orthorhombic Zn3SeTe2 in C222 by PBEsol -> volume of the conventional unit cell 279.8 Å³, number of formula units Z 2, volume per atom 23.31 Å³
Ni3Cu3Sn2 in Pmm2 by PBEsol -> volume of the conventional unit cell 104.3 Å³, number of atoms in the cell 8, volume per atom 13.04 Å³
monoclinic Ag5Mn2F12 in C2/m by r2SCAN+U -> volume of the conventional unit cell 550.6 Å³, number of formula units Z 2
tetragonal Rb5V3O10 in P41212 by r2SCAN+U -> volume of the conventional unit cell 1380 Å³, number of formula units Z 4